Computed values

Q: What does r²SCAN+rVV10 with HSE06 band edges give for a selenium vacancy (V_Se) in BaAg₂SnSe₄ in I222, No. 23 (at the defect's most favorable μ limit) (remark: further charges may be stable)?
A: The formation energy at the VBM for charge state 0 is 1.07 eV.

Task: estimate the r²SCAN result for YCo₄Al in P6̄m2, No. 187.
Answer: unscreened free-carrier plasma energy ħω_p 4.24 eV, lowest unscreened intraband plasma energy over electric-field directions 3.75 eV, lowest-energy plasmon 15.32 eV, plasmonic figure of merit −ε′/ε″ at 633 nm 0.44, solar absorptivity of the opaque material 34 % and T_vis of a 10 nm film 24 %

Q: What does r²SCAN give for ordered Mg₀.₅Zn₀.₅O in Pmc2₁, No. 26?
A: The maximum thickness-shear electromechanical coupling coefficient k² is 20.9 %, the max. e31,f (clamped film) is 1.44 C m⁻² and the energy-harvesting figure of merit FOM_max is 26.1 GPa.

Q: What does r²SCAN give for Tl5NpO6 in C2/m?
A: The hull distance is 60 meV/atom, the cohesive energy of the solid is 4.15 eV per atom, the density ρ is 9.54 g/cc and the formation enthalpy with spin-orbit coupling is -1.466 eV per atom.

Task: estimate the r²SCAN+rVV10 result for PdS(001) [P4₂/m] covered by Ti(101̄0) [P6₃/mmc].
Answer: shortest distance across the interface 2.29 angstrom and dipole potential step across the interface -1.19 eV

Q: What does r²SCAN shifted to the HSE06 gap give for NaEuAlH₆ in F4̄3m, No. 216?
A: The refractive index extrapolated to infinite wavelength is 2.02, the electronic contribution to the dielectric constant is 4.09, the refractive index n (λ = 589 nm) is 2.20, the threshold energy for direct absorption of 1 per micrometer is 2.31 eV, the calculated absorption onset relative to the band gap is 0.30 eV and the threshold energy for direct absorption of 10 per micrometer is 2.89 eV.

Task: estimate the r²SCAN+rVV10 with HSE06 band edges result for R-3c Ba3W2O9(11-23) on Fm-3m CaF2(110).
Answer: valence band offset (film relative to the substrate) 2.77 eV and conduction band offset (film relative to the substrate) -1.80 eV

Q: What does r²SCAN give for Mn₃Rh₂Se₈ in C2/m, No. 12?
A: The elastic stiffness constant C46 is 3.2 GPa.

Q: What does HSE06 + spin-orbit coupling give for electrons in Ba₂La₂O₅ in Pnma, No. 62?
A: The thermoelectric power at room temperature and a carrier density of 1e+18 cm⁻³ is -406 μV/K, the thermoelectric power at room temperature and a carrier density of 1e+19 cm⁻³ is -215 μV/K and the thermoelectric power at room temperature and a carrier density of 1e+20 cm⁻³ is -70 μV/K.

Task: estimate the r²SCAN + spin-orbit coupling result for electrons in CsCO₂N₅ in C2/c, No. 15 (remark: The electrons are so heavy that they may hop rather than move in bands, which the calculation assumes).
Answer: thermoelectric power at 600 K and a carrier density of 1e+18 cm⁻³ -861 μV/K, thermoelectric power at 600 K and a carrier density of 1e+19 cm⁻³ -663 μV/K, thermoelectric power at 600 K and a carrier density of 1e+20 cm⁻³ -464 μV/K and thermoelectric power at 600 K and a carrier density of 1e+21 cm⁻³ -266 μV/K

Task: estimate the r²SCAN+rVV10 result for Hf-Sr-O-N glass (cation ratio Hf:Sr = 62:38, N/(N+O) = 0.2) (remark: a learned potential made the glass).
Answer: specific heat capacity in the harmonic approximation at 100 K 0.141 J g⁻¹ K⁻¹, specific heat capacity in the harmonic approximation at 150 K 0.198 J g⁻¹ K⁻¹, specific heat capacity in the harmonic approximation at 200 K 0.241 J g⁻¹ K⁻¹, specific heat capacity in the harmonic approximation at 250 K 0.271 J g⁻¹ K⁻¹, specific heat capacity in the harmonic approximation at room temperature 0.293 J g⁻¹ K⁻¹ and specific heat capacity in the harmonic approximation at 400 K 0.321 J g⁻¹ K⁻¹

Task: estimate the r²SCAN result for a neutral chromium-on-antimony antisite defect (Cr_Sb) in CrPt₆Sb in P4/mmm, No. 123 (supercell size: 32 atoms, reference: pure elements).
Answer: defect formation energy -0.7 eV

Q: What does HSE12s give for UPdSb₂ in P4/nmm, No. 129 ((001) in-plane biaxial strain of +2%)?
A: The calculated E_gap is 0.0 eV.

Task: estimate the r²SCAN+U result for ZnFe₃O(PO₄)₃ in P2₁/m, No. 11.
Answer: hull distance 40 meV/atom and density ρ 3.83 g/cc

Q: What does GGA-PBEsol give for a Ni3Ti-type ZrPd₃(0001) slab (d_slab = 11.5 Å)?
A: The γ_surf is 1.9 J m-2.

Task: estimate the rSCAN result for MnRh₂Ga in Fm3̄m, No. 225.
Answer: calculated E_gap 0.0 eV

Q: What does r²SCAN+rVV10 shifted to the HSE06 gap give for Cs₂LiAlSb₂ in Ibam, No. 72?
A: The calculated absorption onset relative to the band gap is 0.38 eV, the threshold energy for direct absorption of 10 per micrometer is 2.51 eV, the absorption coefficient at 589 nm from direct transitions is 3.7 per μm and the η_max of an ideal 0.5 μm thick solar cell (direct transitions only) is 19.6 %.

Q: What does revTPSS give for ThOsSb3 in Pbcm?
A: The density ρ is 10.63 g/cc and the DOS at the Fermi level is 0.48 per eV per atom.

Q: What does r²SCAN give for SrZn₂In₃ in C2/m, No. 12?
A: The first-neighbor distance r(Zn–Zn) is 2.43 angstrom, the NN Zn–In separation is 2.72 angstrom and the NN Sr–Zn separation is 3.38 angstrom.

Q: What does PBEsol+DMFT give for CoSi₂ in I4/mcm, No. 140?
A: The largest screened d-shell local moment in the paramagnetic phase is 0.055 Bohr magnetons, the maximum instantaneous local moment of a d shell is 1.321 Bohr magnetons and the effective mass enhancement is 1.152.

Task: estimate the r²SCAN + spin-orbit coupling result for SrLaAsTe in R3m, No. 160 (remark: The undoped crystal's own electrons and holes change the coefficient by 10 μV/K or more up to 10¹⁸ per cm³ at 900 K, and the second set's often at heavier doping and lower temperature too. Those values hang on the gap, and on giving electrons and holes the same relaxation time. r2SCAN usually makes a gap too narrow. HSE06 gives these bands a gap of 1.12 eV).
Answer: a-axis Seebeck coefficient α_a (undoped, T = 600 K) -248 μV/K, a-axis Seebeck coefficient α_a (undoped, T = 900 K) -223 μV/K, Seebeck coefficient S_c of the undoped material at 600 K -252 μV/K and Seebeck coefficient S_c of the undoped material at 900 K -216 μV/K

Q: What does r²SCAN give for a MnCo₃Ga₂(010) slab in Cmmm, No. 65 (d_slab = 17.8 Å)?
A: The electronic density of states near the Fermi level (within about 0.2 eV) is 0.549 states/eV per atom, the spin polarization around the Fermi energy is 1.04 % and the largest atomic spin magnetic moment is 3.361 Bohr magnetons.

Task: estimate the r²SCAN result for BaCaTi₂O₆ in Amm2, No. 38.
Answer: elastic shear modulus 59.1 GPa, E 148 GPa, Poisson coefficient 0.26, density ρ 4.82 g/cc, bulk modulus −V(∂P/∂V) 73.3 GPa and universal anisotropy factor A_U 4.0

Q: What does the study of adsorption in BEEF-vdW (on RPBE's structures) give for the (001) surface of CaScSb in I4/mmm?
A: The BEEF-vdW ensemble spread of the O* binding energy is 0.67 eV.

Task: estimate the r²SCAN with HSE06 band edges result for lanthanum-site erbium (Er_La) in La₂MgGeO₆ in R3̄, No. 148 (at the defect's most favorable μ limit).
Answer: formation energy at the VBM for charge state +2 -0.57 eV, formation energy at the VBM for charge state +1 0.02 eV and formation energy at the VBM for charge state 0 0.69 eV

Q: What does r²SCAN give for the (110) surface of VMo3 in Fm-3m (6.5 Å film) (remark: doubtful)?
A: The electronic density of states near the Fermi level (within about 0.2 eV) is 1.113 states/eV per atom.

Task: estimate the r²SCAN result for TiCo₄Ga₅ in P4/mmm, No. 123.
Answer: plasma frequency 3.02 eV, r.m.s. Fermi speed 3.10 ×10⁵ m/s, interconnect figure of merit ρλ 18.6 ×10⁻¹⁶ Ω m², min. plasma freq. 2.99 eV, plasma frequency along the direction where it is highest 3.04 eV and ρ × λ (best axis) 18.1 ×10⁻¹⁶ Ω m²

Task: estimate the r²SCAN result for Zr3TaC4 in Pm-3m.
Answer: EFG tensor eigenvalue V_zz for Zr -2.02 ×10²¹ V/m², η_Q(Zr) 0.00, Zr NQCC (absolute value) 8.58 MHz, highest Zr NQR frequency 2.57 MHz and EFG tensor eigenvalue V_zz for Ta 0.00 ×10²¹ V/m²

Task: estimate the r²SCAN result for NaCaPd₆ in P4/mmm, No. 123.
Answer: K_0 110 GPa

Task: estimate the r²SCAN+rVV10 result for C10H13N3O3 in P21.
Answer: electron mass 10° off the a-axis 3.6 m₀, electron effective mass along b 17 m₀ and m_e* at 10° from the ab-plane normal 21 m₀

Q: What does PET-OMat-S (machine-learned potential) give for Cr3Bi2 in R-3m?
A: The lowest zone-centre optic mode frequency (negative when imaginary) is 68.47 1/cm.

Task: estimate the r²SCAN+rVV10 result for Na2MnGeSe4 in I-4.
Answer: centroid of the occupied Se 4p PDOS (E_VBM = 0) -2.31 eV